hybrid DFT (HSE06) run on cubic BaZrO3 [Pm-3m] finished: unit-cell volume (Z = 1) = 73.70 Å³, volume per atom = 14.74 Å³
PET-OMat-S (machine-learned potential) run on NaLiHfWO6 [R3] finished: unit cell volume (hexagonal axes) = 355.6 Å³, number of atoms in the cell = 30
DFT (r2SCAN) run on Ca-Mg-Cu compound Ca3MgCu [P21/m] finished: cell volume (10 atoms) = 312.2 Å³
SevenNet-0 (machine-learned potential) run on Sc-V-Ru compound Sc3VRu4 [R-3m] finished: conventional cell volume (hexagonal axes) = 375.4 Å³, number of formula units Z = 3
PBE+D3(BJ) run on ZnPTe3 [C2/m] finished: volume of the unit cell = 548.4 Å³, number of atoms in the cell = 20, volume per atom = 27.42 Å³
r2SCAN+rVV10 run on Sb2S3 [R-3m] finished: unit cell volume (hexagonal axes) = 365.4 Å³, number of atoms in the cell = 15
MACE-MPA-0 (machine-learned potential) run on NbZr2SiC4 [P3m1] finished: cell volume V = 116.4 Å³, number of atoms in the cell = 8
MACE-MPA-0 (machine-learned potential) run on Mn-Fe-Ni compound MnFeNi6 [P4/mmm] finished: unit-cell volume = 90.33 Å³, number of formula units Z = 1, volume per atom = 11.29 Å³
r2SCAN+rVV10 run on Na2ScGaI6 (sodium scandium gallium iodide) [R3] finished: unit cell volume (hexagonal axes, 30 atoms) = 1099 Å³
SevenNet-l3i5 (machine-learned potential) run on YFeGe (yttrium iron germanide) [I4/mmm] finished: cell volume V (12 atoms) = 215.0 Å³
GFN1-xTB (tight binding) run on Bi4SSe5 [Cm] finished: unit cell volume = 501.2 Å³, number of formula units Z = 2
r2SCAN+rVV10 run on LiHfS2 (lithium hafnium sulfide) [R3m] finished: volume of the unit cell (hexagonal axes) = 211.6 Å³, number of atoms in the cell = 12, volume per atom = 17.63 Å³
PET-OMAD-S (machine-learned potential) run on BaCuZnIn [R3m] finished: unit cell volume (hexagonal axes) = 305.8 Å³, number of formula units Z = 3, volume per atom = 25.49 Å³
DFT (PBE) run on K2Mn3S4 (potassium manganese sulfide) [Ibam] finished: unit cell volume = 821.5 Å³, number of atoms in the cell = 36, volume per atom = 22.82 Å³
hybrid DFT (HSE06) run on Ca-Mg-Pt compound CaMg2Pt2 [I4/mmm] finished: conventional cell volume = 206.5 Å³, number of atoms in the cell = 10, volume per atom = 20.65 Å³
r2SCAN+rVV10 run on CuAu3Ga2Al2Te8 [P-4] finished: unit-cell volume (Z = 1) = 462.6 Å³
PET-OMat-S (machine-learned potential) run on NiCr2S4 (nickel chromium sulfide) [C2/m] finished: unit cell volume (14 atoms) = 220.0 Å³
MACE-MPA-0 (machine-learned potential) run on Rh3Si2 (rhodium silicide) [P-3m1] finished: unit-cell volume = 70.54 Å³, number of atoms in the cell = 5, volume per atom = 14.11 Å³
r2SCAN+rVV10 run on TiSb2 (titanium antimonide) [I4/mcm] finished: unit cell volume = 257.0 Å³, number of atoms in the cell = 12
DFT (PBEsol) run on In2BiSe [R-3m] finished: unit cell volume (hexagonal axes, Z = 3) = 325.3 Å³
rVV10 run on HfTi2Se6 [P-31m] finished: unit-cell volume (9 atoms) = 212.2 Å³
PET-OMAD-S (machine-learned potential) run on CsKAgScCl6 [F-43m] finished: unit-cell volume = 1081 Å³, number of atoms in the cell = 40, volume per atom = 27.03 Å³
PET-OMat-S (machine-learned potential) run on Y2Ni4AlSi3 (yttrium nickel aluminum silicide) [P-4m2] finished: unit cell volume (10 atoms) = 151.6 Å³
DFT (PBEsol) run on WZ AlAs finished: unit cell volume (Z = 2) = 91.58 Å³
DFT-LDA run on CuScSe2 (copper scandium selenide) [P4/mmm] finished: unit cell volume = 72.88 Å³, number of formula units Z = 1, volume per atom = 18.22 Å³
DFT (PBE) run on CsKCl2 (cesium potassium chloride) [Cmcm] finished: cell volume (16 atoms) = 601.6 Å³
PBE+U run on Eu2Co12Ni5 [R-3m] finished: volume of the conventional unit cell (hexagonal axes) = 740.4 Å³, number of formula units Z = 3
DFT (PBE) run on NbWO5 (niobium tungsten oxide) [Amm2] finished: unit-cell volume (Z = 2) = 192.5 Å³
DFT (r2SCAN) run on CsPbBrCl2 perovskite [P4/mmm] finished: cell volume (Z = 1) = 191.6 Å³, volume per atom = 38.33 Å³
AM05 run on LaNbO4 (lanthanum niobium oxide) [P-4m2] finished: volume of the conventional unit cell = 74.14 Å³, number of atoms in the cell = 6, volume per atom = 12.36 Å³
r2SCAN+rVV10 run on Hg3TaF6 (mercury tantalum fluoride) [P-31m] finished: conventional cell volume (10 atoms) = 163.9 Å³
DFT (r2SCAN) run on Hf2Co3Ga4 [Fmmm] finished: unit cell volume = 522.0 Å³, number of formula units Z = 4